Calculated properties

ordered Rb0.4Na0.6Br (space group C2/m)
functional: BEEF-vdW
remark: doubtful: it includes the strain energy of another functional's geometry
formation energy: -1.82 eV/atom

BaB2C2 (space group I4/mcm), calculated at 300 K
functional: r2SCAN
lattice thermal conductivity: 33 W/(m K)
isotopically pure lattice thermal conductivity: 36 W/(m K)
lattice thermal conductivity in 100 nm grains: 21 W/(m K)
lattice thermal diffusivity: 19 mm²/s
isochoric heat capacity: 1.79 MJ/(m³ K)
heat capacity weighted anharmonic linewidth percent of frequency: 0.62

Ir2Ni5Cr2 (space group P-1)
functional: r2SCAN
plasma frequency: 2.64 eV
rms Fermi velocity: 1.82 ×10⁵ m/s
resistivity times mean free path: 14.1 ×10⁻¹⁶ Ω m²
lowest plasma frequency: 2.38 eV
highest plasma frequency: 2.87 eV
resistivity times mean free path along best axis: 12.5 ×10⁻¹⁶ Ω m²

Mn3Si (space group I4/mmm)
functional: r2SCAN
net magnetic moment: 0.27 μB/atom